{"formula": "CuCrGeS4", "sg": "Imma", "xc": "r2SCAN", "quadrupole coupling size (Cr) [MHz]": 2.46, "highest NQR line (Cr) [MHz]": 1.24, "field gradient Vzz (Ge) [×10²¹ V/m²]": -2.18, "field gradient's asymmetry (Ge)": 0.30, "quadrupole coupling size (Ge) [MHz]": 10.3, "highest NQR line (Ge) [MHz]": 1.71}
{"formula": "Li3GdAs2", "sg": "P-3m1", "xc": "r2SCAN", "quadrupole coupling size (As) [MHz]": 7.15, "highest NQR line (As) [MHz]": 3.58}
{"formula": "K2ZrSe2S", "sg": "C2/c", "xc": "r2SCAN+rVV10", "quadrupole coupling size (Zr) [MHz]": 8.19, "highest NQR line (Zr) [MHz]": 2.25, "field gradient Vzz (Se) [×10²¹ V/m²]": 1.90, "field gradient's asymmetry (Se)": 0.57, "field gradient Vzz (S) [×10²¹ V/m²]": -2.11, "field gradient's asymmetry (S)": 0.85}
{"formula": "Rb2Li3GaS4", "sg": "Ibam", "xc": "r2SCAN", "quadrupole coupling size (Ga) [MHz]": 4.51, "highest NQR line (Ga) [MHz]": 2.28, "field gradient Vzz (S) [×10²¹ V/m²]": 9.20, "field gradient's asymmetry (S)": 0.08, "quadrupole coupling size (S) [MHz]": 15.4, "highest NQR line (S) [MHz]": 7.73}
{"formula": "C6H5F4NO3S", "sg": "P21/c", "xc": "r2SCAN+rVV10", "quadrupole coupling size (S) [MHz]": 4.24, "highest NQR line (S) [MHz]": 2.14}
{"formula": "Y8Zn2Ga", "sg": "C2/m", "xc": "r2SCAN", "quadrupole coupling size (Ga) [MHz]": 10.2, "highest NQR line (Ga) [MHz]": 5.17}
{"formula": "La2NiPd3Sb4", "sg": "P-4m2", "xc": "r2SCAN", "quadrupole coupling size (Ni) [MHz]": 1.68, "highest NQR line (Ni) [MHz]": 0.839}
{"formula": "CsLaSeS", "sg": "R3m", "xc": "r2SCAN+rVV10", "quadrupole coupling size (La) [MHz]": 28.9, "highest NQR line (La) [MHz]": 6.19, "field gradient Vzz (Se) [×10²¹ V/m²]": 0.77, "field gradient's asymmetry (Se)": 0.00, "field gradient Vzz (S) [×10²¹ V/m²]": 0.117, "field gradient's asymmetry (S)": 0.00}
{"formula": "BaPuO3", "sg": "Pm-3m", "xc": "r2SCAN+U", "quadrupole coupling size (O) [MHz]": 0.686, "highest NQR line (O) [MHz]": 0.185}
{"formula": "BaSc2Bi2", "sg": "I4/mmm", "xc": "r2SCAN+rVV10", "quadrupole coupling size (Sc) [MHz]": 12.7, "highest NQR line (Sc) [MHz]": 2.71, "field gradient Vzz (Bi) [×10²¹ V/m²]": 18.9, "field gradient's asymmetry (Bi)": 0.00, "quadrupole coupling size (Bi) [MHz]": 193, "highest NQR line (Bi) [MHz]": 32.1}
{"formula": "Cs2ReCl6", "sg": "Fm-3m", "xc": "r2SCAN+rVV10", "quadrupole coupling size (Cl) [MHz]": 28.7, "highest NQR line (Cl) [MHz]": 14.4}
{"formula": "Rb2Zn(SeO3)2", "sg": "R-3m", "xc": "r2SCAN", "quadrupole coupling size (Zn) [MHz]": 0.681, "highest NQR line (Zn) [MHz]": 0.204, "field gradient Vzz (Se) [×10²¹ V/m²]": -34.8, "field gradient's asymmetry (Se)": 0.00, "field gradient Vzz (O) [×10²¹ V/m²]": 13.5, "field gradient's asymmetry (O)": 0.18}